Calculated properties

Compound & Symmetry & Functional & Result \\
\hline
LiNSTh & #129 & r²SCAN & unit cell volume 141.0 Å³; number of atoms in the cell 8 \\
As2SrZn2 & #164 & r²SCAN & volume of the conventional unit cell (5 atoms) 111.9 Å³ \\
HfSe8Zr3 & #65 & PBEsol & volume of the conventional unit cell 549.3 Å³; number of atoms in the cell 24; volume per atom 22.89 Å³ \\
AgLiO4Sr2 & #123 & HSE06 & unit cell volume (8 atoms) 111.0 Å³ \\
NiScZr & #69 & r²SCAN & conventional cell volume 441.6 Å³; number of atoms in the cell 24 \\
CdMg3Se2Te2 & Pm & PET-OMAD-S (machine-learned potential) & unit cell volume 240.1 Å³; number of formula units Z 1 \\
MgO3Zn2 & #44 & PBEsol & cell volume V 142.1 Å³; number of atoms in the cell 12 \\
As4Be2GeSn & #82 & r²SCAN & cell volume 336.2 Å³; number of atoms in the cell 16 \\
O6TiY3 & #146 & r²SCAN & cell volume V (hexagonal axes, Z = 3) 401.4 Å³ \\
Pb4S5Se3 & #8 & r²SCAN & unit cell volume 664.5 Å³; number of formula units Z 2 \\
In & Im-3m & PBE & unit cell volume (2 atoms) 54.65 Å³; volume per atom 27.33 Å³ \\
Cl5Li2Na3 & #12 & AM05 & cell volume (20 atoms) 413.0 Å³; volume per atom 20.65 Å³ \\